At the HSE06 level, Mg23OsMo8O48 in P1 shows a magnetic moment per formula unit of 0.00 μB.